compound  symmetry  method  result
CoRuAl  P3m1, #156  PBEsol+DMFT  Sommerfeld coefficient 20.226 mJ/(mol K²)
NdRu2Ge2  I4/mmm, #139  r²SCAN  distance to the convex hull 0.0 meV per atom; DOS at E_F 0.41 per eV per atom; γ_band 4.85 mJ/(mol K²); crystal density 8.93 g/cm³